| compound | symmetry | functional | calculated bandgap energy [eV] | experimental value |
|---|---|---|---|---|
| Mg2In | Pmmn, No. 59 | r²SCAN | 0.00 | Mg2In (P-62m): band gap 0 eV (a metal, no gap) |